DFT results

1. MnSn2 in I4/mcm, No. 140: BLYP (remark: in its own antiferromagnetic order) total spin moment 0.00 μB per formula unit